Calculations on LiYMgTe3 (P6322) with r²SCAN+rVV10 yield a formation energy of -1.33 eV atom⁻¹.

Calculations on TiTa₂S₆ (C2/m) with r²SCAN+rVV10 yield a C46 of 30.5 GPa.

Calculations on Cs₂BaCo₂O₆ (C2/m) with r²SCAN+U yield a dNN(Co–O) of 1.67 Å, a dNN(Ba–O) of 2.65 Å and a dNN(Cs–O) of 3.16 Å.

Calculations on PtPdGe₂ (Pmn2₁) (-0.75% biaxial strain in the (001) plane) with DFT-PBEsol yield a V/N of 15.9 Å³ per atom.

With DFT-r2SCAN, we obtain for Zr₂Al₃C₄ (P6₃/mmc) (remark: metallic, and in good metals electrons carry most of the heat) a Pugh's ductility index (B/G) of 1.24, a longitudinal wave velocity of 9.34 km s⁻¹, a shear-wave speed cs of 5.82 km s⁻¹, an average acoustic velocity of 6.42 km s⁻¹, a Debye temperature θD of 835 K and a κ_min of 2.2 W/m-K.

With DFT-r2SCAN, we obtain for YRh₃P (I4mm) a Vzz at the Y nucleus of 2.52 ×10²¹ V/m², an Y-site field-gradient asymmetry parameter of 0.00, a Vzz at the P nucleus of -4.18 ×10²¹ V/m² and a P-site field-gradient asymmetry parameter of 0.00.

Calculations on MgMoO₄ (I4₁/amd) with DFT-r2SCAN yield a mass per unit volume of 4.076 g/cm3, a mean NN distance of 1.811 Å, an a of 6.725 Å, a c lattice constant of 6.639 Å and an average of the 8 shortest interatomic distances from the Mg site of 2.353 Å.

Calculations on Fr2ZrTe3O12 (R-3m) with DFT-r2SCAN yield an O 2p orbital occupancy per atom of 5.0 and a DOS-weighted average of E − E_VBM over occupied O 2p states of -2.16 eV.

With SevenNet-0 (machine-learned potential), we obtain for CdCu₄O₅ (I4/mmm) a minimum optical phonon frequency ω_min at the Γ point (imaginary modes negative) of -184.0 1/cm.

Calculations on LaCu₄Ga (F4̄3m) with DFT-r2SCAN yield a C11 of 135 GPa, a C12 of 88.4 GPa and a C44 of 40.4 GPa.

Calculations on amorphous In68Sn26W6 oxide with r²SCAN+rVV10 (remark: a learned potential made the glass) yield a dens. of 6.85 g/cm3.

Calculations on the B–La antisite pair in LaB₂C₂ (P4/mbm) (charge: 0) with DFT-r2SCAN (remark: ends as another defect, in which an exchanged atom lies far from the site that it was given) yield a swap energy ΔE_swap for two nearby atoms of 10.71 eV.

Calculations on Mg2Pt9Ge (P4/mmm) with DFT-r2SCAN yield an elastic shear modulus of 78.1 GPa, a Young's modulus of 209 GPa, a Poisson coefficient of 0.34, a mass per unit volume of 17.1 g/cm3, a bulk modulus of elasticity of 214 GPa and a universal elastic anisotropy index of 0.41.

Calculations on LaRuGeN (P4/nmm) with DFT-r2SCAN yield an average La Bader charge of 1.82 e, an average Ru Bader charge of -0.48 e, an average Ge Bader charge of 0.36 e and an average N Bader charge of -1.71 e.

Calculations on Re₆OsPt (P6̄m2) with DFT-PBEsol yield an elastic shear modulus of 215 GPa and a Young's modulus of 543 GPa.

With r²SCAN+rVV10, we obtain for hexagonal samarium(0001)/rhombohedral barium titanate (112̄0) (remark: this method failed a lab check: work of separation) a W_sep of 2.55 J m-2.

Calculations on a missing Al atom in Al₂Te₅ (C2/m) with r²SCAN+rVV10 with HSE06 band edges (remark: further charges may be stable) yield a ZPL (e⁻ capture at q = -1) of 0.92 eV, a Franck–Condon shift for electron capture at charge -1 of 0.62 eV, a mean phonon energy ħω for electron capture at q = -1 of 14 meV, a Huang–Rhys factor (lower bound) for electron capture in the -1 charge state of 46.0 and a classical electron capture barrier for charge state -1 of 0.04 eV.

Calculations on a neutral Ge vacancy (site 6 of 6) in Ge6SSe4Te (P1) (24-atom cell, from the pure elements) with DFT-PBEsol yield a defect formation energy of 0.41 eV.

With DFT-PBEsol, we obtain for In₃GaN₄ (P4̄3m) a minimum optical phonon frequency ω_min at the Γ point (imaginary modes negative) of 117.2 1/cm.

Calculations on Cs₂EuF₆ (P3̄m1) with DFT-r2SCAN yield an average Cs Bader charge of 0.94 e, an average Eu Bader charge of 2.42 e and an average F Bader charge of -0.72 e.

With DFT-r2SCAN, we obtain for Er(SeO₃)F (P2₁/c) an average QTAIM atomic volume of Er of 12.2 Å3, an average QTAIM atomic volume of Se of 13.4 Å3, an average QTAIM atomic volume of O of 13.5 Å3 and an average QTAIM atomic volume of F of 12.3 Å3.

Calculations on Ni2Cu2In5Bi (P3m1) (on the lattice of Ni2Ag2In5Bi) with HSE12s+SOC yield a calculated band gap Eg of 0.00 eV.

With r²SCAN + SOC, we obtain for CaMgSi (Pnma) (remark: The undoped crystal's own electrons and holes change the coefficient by 10 μV/K or more up to 10¹⁸ per cm³ at 300 K, up to 10¹⁹ at 600 K and up to 10²⁰ at 900 K, and the second set's often at heavier doping and lower temperature too. Those values, of which some even have their sign reversed, hang on the gap, and on giving electrons and holes the same relaxation time. r2SCAN usually makes a gap too narrow. HSE06 gives these bands a gap of 0.29 eV) a S_undoped(300 K) with DOS scattering of 242 uV/K, a S_undoped(600 K) with DOS scattering of 124 uV/K and a S_undoped(900 K) with DOS scattering of 81 uV/K.

Calculations on SrAu₂SnS₄ (I222) with r²SCAN+rVV10 yield an effective mass of electrons along the crystallographic a axis of 0.33 m_0, an electron effective mass along b of 0.40 m_0 and a c-axis electron effective mass of 0.60 m_0.

Calculations on Pd₆Au₅Bi (Immm) with DFT-r2SCAN yield an average QTAIM atomic volume of Pd of 15.6 Å3, an average QTAIM atomic volume of Au of 17.9 Å3 and an average QTAIM atomic volume of Bi of 18.0 Å3.

With DFT-r2SCAN, we obtain for PtCu₅Al₂ (Pbam) a CIELAB lightness L* of 80, a CIELAB a* (+ red, − green) of 5, a b* of 8 and a chroma in the CIE L*a*b* colour space of 9.

With DFT-r2SCAN, we obtain for LiTaTeO₆ (R3) an averaged Li self-IFC of 57 N/m, an averaged Ta self-IFC of 510 N/m, an averaged Te self-IFC of 736 N/m and an averaged O self-IFC of 250 N/m.

Calculations on rhombohedral CuRhO₂(011̄2)/orthorhombic lead zirconate (001) with r²SCAN+rVV10 with HSE06 band edges yield a barrier height for holes going from CuRhO₂ to PbZrO₃ of 0.91 eV and a barrier height for electrons going from PbZrO₃ to CuRhO₂ of -0.33 eV.

Calculations on CoSbTe (Pmn2₁) with DFT-r2SCAN yield a bulk modulus B of 100 GPa.

Calculations on Ca₂ZnNAs (P2₁/m) with DFT-HSE06 yield a calculated lowest direct band-gap energy E_dir of 1.743 eV.

With DFT-r2SCAN, we obtain for LaPd₄Al₈ (I4/mmm) a plasma energy of 4.48 eV, a root-mean-square Fermi velocity of 6.37 ×10⁵ m/s, a ρλ of 17.6 ×10⁻¹⁶ Ω m², a minimum plasma frequency of 4.13 eV, a maximum plasma frequency of 4.64 eV and a ρ0λ along the best axis of 17.0 ×10⁻¹⁶ Ω m².

With r²SCAN+U, we obtain for quadruple perovskite Cu₃Mn₄ThO₁₂ a dNN(Mn–O) of 1.95 Å, a dNN(Cu–O) of 1.98 Å and a dNN(Th–O) of 2.55 Å.